Calculated properties

- tetragonal HfCr4In3 (P4/mmm): PET-OMat-S (machine-learned potential) unit cell volume 141.4 Å³, number of formula units Z 1
- cubic Ta6PdGa (Pm-3): MS-B86bl cell volume 136.3 Å³, number of formula units Z 1
- CuAu3 (I-43m): r²SCAN volume of the unit cell (32 atoms) 519.4 Å³
- tetragonal La4GeC4 (I-42d): r²SCAN conventional cell volume 729.4 Å³, number of formula units Z 4
- cubic KI (Fm-3m): RPBE conventional cell volume (Z = 4) 402.4 Å³
- MgO: r2SCAN+rVV10 unit cell volume (Z = 4) 73.36 Å³
- monoclinic MgZnHgCl6 (Cm): LDA+U cell volume (Z = 2) 391.4 Å³
- rock-salt YAs (Fm-3m): GGA-PBE cell volume 197.8 Å³, number of formula units Z 4, volume per atom 24.72 Å³